{"compound": "Cu3O6V", "space_group": "Cmc2_1, No. 36", "method": "DFT (r2SCAN)", "unit cell volume [Å³]": 498.8, "number of atoms in the cell": 40}